Within r2SCAN+rVV10, Ag3AsS4 (110) grown on K2PtCl6 (100) is found to have a work of separation of 0.17 J/m², a shortest distance across of 2.83 Å and an interface dipole of 0.27 eV.

H1 Ir1 S1 Se1 (P3m1) was studied in hybrid DFT (HSE06), where its calculated band gap equals 2.4 eV.

Within DFT (r2SCAN), Ca2 Li3 O6 Os1 (C2/m) is found to have a Curie Weiss temperature of -30 K.

Cs1 Se3 U1 Zn1 (Cmcm) was studied in r2SCAN+rVV10, where its largest spin moment within a sphere equals 2.68 μB and its best other order less best altermagnet equals -15 meV per magnetic atom.

Cu1 Y3 Zn3 (C2/m) was studied in DFT (r2SCAN), where its elastic constant (C11) equals 94.4 GPa, its elastic constant (C12) equals 59.6 GPa, its elastic constant (C13) equals 45.2 GPa, its elastic constant (C22) equals 108 GPa, its elastic constant (C23) equals 50.3 GPa and its elastic constant (C33) equals 117 GPa.

Within DFT (r2SCAN), In3 Ir1 Mg3 Ni2 (P-62m) is found to have an interband ε2 (0.5 eV) of 68, an interband ε2 (0.75 eV) of 60, an interband ε2 (1 eV) of 34, an interband ε2 (1.25 eV) of 25, an interband ε2 (1.5 eV) of 23 and an interband ε2 (2 eV) of 14.

R-3 CaSnF6(11-20) on 6H SiC(10-10), fit 3 was studied in r2SCAN+rVV10, where its shortest distance across equals 1.62 Å.

N2 O1 Ti1 Zn2 (Cmc21) was studied in DFT (r2SCAN), where its largest longitudinal e equals 1.11 C/m², its largest longitudinal d equals 5.8 pC/N, its largest shear d equals 10.7 pC/N, its size of hydrostatic d equals 2.7 pC/N, its largest longitudinal g equals 54.1 mV m/N and its largest thickness coupling k2 equals 4.6 %.

Y2Se3 (diyttrium triselenide) (P-3m1) was studied in G0W0 with spin-orbit coupling, where its calculated band gap equals 2.9 eV.

Within optB86b-vdW, Ga1 Hg1 I1 Te1 (P3m1) is found to have a volume of 33 Å³ per atom.

As1 Hg1 I3 Zn2 (Pm) was studied in DFT (PBEsol), where its electron effective mass equals 0.12 electron masses.

C8H6Cl4CuN4 (P21/c) was studied in r2SCAN+rVV10, where its mean Bader charge (Cu) equals 1.06 e, its mean Bader charge (C) equals 0.60 e, its mean Bader charge (N) equals -1.27 e, its mean Bader charge (H) equals 0.15 e and its mean Bader charge (Cl) equals -0.42 e.

As1 Mn2 Te1 (I-42d) (double counting: fixed, kelvin: 600) was studied in r2SCAN+DMFT at 600 K with a fixed double counting, paramagnetic, where its paramagnet's gap by DMFT equals 0.0 eV, its paramagnet's largest lasting local moment along one axis by DMFT equals 4.04 μB and its largest instantaneous local moment along one axis by DMFT equals 4.15 μB.

Within DFT (r2SCAN), Y2Ga2Se (R-3m) (remark: metallic, and in good metals electrons carry most of the heat) is found to have an electronic thermal conductivity by Wiedemann Franz at 300 K of 23 W/(m K), a bulk over shear modulus of 1.36, a longitudinal sound speed of 5.09 km/s, a transverse sound speed of 3.10 km/s, a mean sound speed of 3.42 km/s, a Debye temperature of 362 K and a minimum lattice thermal conductivity of 0.79 W/(m K).

the Al2 Nb3(221) surface (P4/mbm) was studied in DFT (r2SCAN) (remark: perhaps lowered by a distortion), where its surface energy equals 2.5 J/m².

Within r2SCAN+rVV10, Ag3 Li17 Sn6 (P31m) is found to have a formation energy of -0.4 eV per atom.